Computed values

Calculations on Ca3Sn2PbSe6 [C2/m] with MS-PBEl yield a volume of the unit cell of 665.9 Å³, a number of formula units Z of 2 and a volume per atom of 27.75 Å³.
Calculations on CuInTiSe3 [P21/m] with r2SCAN meta-GGA yield a volume of the unit cell (12 atoms) of 270.2 Å³ and a volume per atom of 22.52 Å³.
With r2SCAN meta-GGA, we obtain for Y3MoO6 [R-3] a volume of the unit cell (hexagonal axes) of 848.3 Å³, a number of atoms in the cell of 60 and a volume per atom of 14.14 Å³.
With r2SCAN meta-GGA, we obtain for Zr2Fe12P7 [P-6] a volume of the unit cell (Z = 1) of 246.3 Å³ and a volume per atom of 11.73 Å³.
With DFT (PBE), we obtain for La2AlGaO6 [R-3] a volume of the unit cell (hexagonal axes, 30 atoms) of 349.8 Å³ and a volume per atom of 11.66 Å³.
With DFT-LDA, we obtain for aluminium thiophosphate (AlPS4) [I222] (remark: doubtful: it relaxed to a cell whose proportions differ from the given one's by over 8%) a volume of the unit cell of 271.2 Å³ and a number of formula units Z of 2.
With r2SCAN meta-GGA, we obtain for Fe4Ni5 [I4/mmm] a volume of the unit cell of 201.2 Å³ and a number of formula units Z of 2.
With r2SCAN meta-GGA, we obtain for La3Al4GaSnO14 [C2] a volume of the unit cell (Z = 2) of 591.8 Å³.
With r²SCAN+rVV10, we obtain for CsPbAs [R3m] a volume of the unit cell (hexagonal axes, 9 atoms) of 332.6 Å³.
Calculations on BaPdZnGa [Cm] with DFT (PBEsol) yield a volume of the unit cell (Z = 2) of 190.7 Å³.
With r2SCAN meta-GGA, we obtain for MnPd12Cu6 [R-3] a volume of the unit cell (hexagonal axes) of 794.0 Å³, a number of formula units Z of 3 and a volume per atom of 13.93 Å³.
With HSE06 hybrid DFT, we obtain for Ag2Al3 [P-3m1] a volume of the unit cell (Z = 1) of 89.67 Å³.
Calculations on 3C-carborundum [F-43m] with r2SCAN meta-GGA yield a volume of the unit cell (Z = 4) of 83.07 Å³.
Calculations on PbAlBHfSe6 [R3] with SCAN+rVV10 yield a volume of the unit cell (hexagonal axes, 30 atoms) of 756.7 Å³ and a volume per atom of 25.22 Å³.
With DFT (PBE), we obtain for Ir3Cu4Al5 [Cmm2] a volume of the unit cell (24 atoms) of 337.0 Å³ and a volume per atom of 14.04 Å³.
Calculations on LaPt2Si2 [I4/mmm] with DFT (PBEsol) yield a volume of the unit cell (10 atoms) of 179.0 Å³ and a volume per atom of 17.90 Å³.
Calculations on FeZr23N12 [Pmm2] with DFT (PBEsol) yield a volume of the unit cell of 557.3 Å³, a number of formula units Z of 1 and a volume per atom of 15.48 Å³.
Calculations on monoclinic zirconium oxide [P2_1/c] with r2SCAN meta-GGA yield a volume of the unit cell (Z = 4) of 141.8 Å³.
Calculations on Ga2BAs3 [I-4m2] with PET-MAD-S 1.6 (machine-learned potential) yield a volume of the unit cell (Z = 2) of 233.4 Å³ and a volume per atom of 19.45 Å³.
Calculations on wolframite-type MnMoO4 [P2/c] with r²SCAN+rVV10 yield a volume of the unit cell of 132.4 Å³ and a number of atoms in the cell of 12.
Calculations on ZrPd3 [I4/mmm] with PET-OMAD-S (machine-learned potential) yield a volume of the unit cell of 126.0 Å³, a number of formula units Z of 2 and a volume per atom of 15.75 Å³.
With r²SCAN+rVV10, we obtain for KAgPb2I6 [R3] a volume of the unit cell (hexagonal axes) of 1232 Å³, a number of atoms in the cell of 30 and a volume per atom of 41.08 Å³.
With rVV10, we obtain for C4H10Br2CuN10 [P-1] a volume of the unit cell (27 atoms) of 292.6 Å³.
With MACE-MPA-0 (machine-learned potential), we obtain for InNbS4 [I-4] a volume of the unit cell of 352.3 Å³, a number of atoms in the cell of 12 and a volume per atom of 29.36 Å³.
Calculations on nickel monotelluride (NiTe) [P4/nmm] with r²SCAN+rVV10 yield a volume of the unit cell of 83.00 Å³ and a number of atoms in the cell of 4.
Calculations on BaAg2Br8 [I422] with r²SCAN50+SOC (remark: doubtful: it relaxed to a cell whose proportions differ from the given one's by over 8%) yield a volume of the unit cell (22 atoms) of 745.9 Å³.
With r2SCAN meta-GGA, we obtain for Ge2Sb2SeTe4 [Cm] a volume of the unit cell of 562.2 Å³, a number of atoms in the cell of 18 and a volume per atom of 31.23 Å³.
Calculations on CsCuF4 [P4/mmm] with r2SCAN meta-GGA yield a volume of the unit cell of 94.19 Å³ and a number of formula units Z of 1.
Calculations on RbBiSiS4 [P2_1/c] with r²SCAN+rVV10 yield a volume of the unit cell of 733.9 Å³ and a number of formula units Z of 4.
With r²SCAN+rVV10, we obtain for chromium(III) hydride (CrH3) [R-3c] a volume of the unit cell (hexagonal axes, Z = 6) of 185.3 Å³.
With MACE-MPA-0 (machine-learned potential), we obtain for TiBi2AlO6 [R-3] a volume of the unit cell (hexagonal axes, 30 atoms) of 356.8 Å³.
With DFT (PBE), we obtain for B2 AuZn a volume of the unit cell of 32.20 Å³ and a number of formula units Z of 1.